With r2SCAN+rVV10, we obtain for Rb3Mg2PuCl9 [P-3m1] an effective density of states in the valence band at 300 K of 9.5e+20 per cm³ and an energy separation to the next valence band of the same spin of 0.00 eV. With r2SCAN meta-GGA, we obtain for YZr3N4 [R-3m] a formation energy of -1.95 eV per atom.